Formula  Symmetry  Theory  Result
1T-titanium(IV) selenide  P$\bar{3}$m1  optB86b-vdW  conventional cell volume 64.35 Å³; number of formula units Z 1
trigonal CsInRuH$_{6}$  P312  r2SCAN meta-GGA  conventional cell volume 131.0 Å³; number of formula units Z 1
tetragonal Ba$_{4}$TiSn$_{3}$O$_{12}$  P4/mmm  r2SCAN meta-GGA  conventional cell volume (Z = 1) 275.4 Å³
orthorhombic K$_{3}$Y(BO$_{3}$)$_{2}$  Pnnm  r2SCAN meta-GGA  conventional cell volume (24 atoms) 352.3 Å³
rhombohedral Ta$_{4}$W  R$\bar{3}$m  DFT (PBEsol)  conventional cell volume (hexagonal axes, 15 atoms) 257.9 Å³
Zr2VC3  P-3m1  revTPSS  conventional cell volume (6 atoms) 69.20 Å³
tetragonal Ti$_{2}$V$_{2}$GeSi  P4mm  r2SCAN meta-GGA  conventional cell volume 87.95 Å³; number of atoms in the cell 6
monoclinic K$_{2}$Na$_{3}$TlCl$_{6}$  C2/m  r²SCAN+rVV10  conventional cell volume (Z = 2) 623.8 Å³; volume per atom 25.99 Å³
SrAuP  P63/mmc  r²SCAN+rVV10  conventional cell volume 136.6 Å³; number of formula units Z 2
orthorhombic KNa(N$_{3}$)$_{2}$  Cmme  r2SCAN meta-GGA  conventional cell volume (32 atoms) 460.8 Å³
tetragonal ScV$_{2}$Ge  P4$_{2}$/n  r2SCAN meta-GGA  conventional cell volume (32 atoms) 543.0 Å³; volume per atom 16.97 Å³
Ca3Co4Ge4  I-43m  r2SCAN meta-GGA  conventional cell volume 385.9 Å³; number of formula units Z 2
NiPSe  Pmn21  r²SCAN+rVV10  conventional cell volume (Z = 2) 94.12 Å³
Pt2Pd7  P-62m  PET-OMAD-S (machine-learned potential)  conventional cell volume (Z = 1) 133.2 Å³; volume per atom 14.79 Å³
orthorhombic Rb$_{8}$K$_{4}$AsP$_{3}$  Imm2  DFT (PBEsol)  conventional cell volume 1212 Å³; number of formula units Z 2; volume per atom 37.87 Å³
tetragonal Ga$_{2}$S$_{2}$Se  I4$_{1}$md  r2SCAN meta-GGA  conventional cell volume (Z = 4) 498.4 Å³; volume per atom 24.92 Å³
rhombohedral BiCu$_{3}$S$_{8}$  R$\bar{3}$  r²SCAN+rVV10  conventional cell volume (hexagonal axes) 648.7 Å³; number of formula units Z 3
monoclinic LiVO$_{2}$F  Cc  r²SCAN+U+rVV10  conventional cell volume (Z = 4) 191.0 Å³
rhombohedral BeZnTe$_{2}$  R3m  r2SCAN meta-GGA  conventional cell volume (hexagonal axes) 307.4 Å³; number of atoms in the cell 12; volume per atom 25.62 Å³
rhombohedral ScAlO$_{3}$ (scandium orthoaluminate)  R3m  r²SCAN+rVV10  conventional cell volume (hexagonal axes, Z = 3) 154.7 Å³; volume per atom 10.31 Å³
triclinic KHTeO$_{3}$  P$\bar{1}$  MACE-MPA-0 (machine-learned potential)  conventional cell volume (Z = 2) 218.8 Å³
La2NbVO8  I-4m2  OFR2  conventional cell volume 373.6 Å³; number of formula units Z 2
tetragonal Ga$_{2}$AlBSb$_{4}$  P$\bar{4}$2m  HSE06 hybrid DFT  conventional cell volume 207.8 Å³; number of atoms in the cell 8
orthorhombic GeSiO$_{4}$  Cmmm  rigid-ion Morse (force field)  conventional cell volume 106.4 Å³; number of formula units Z 2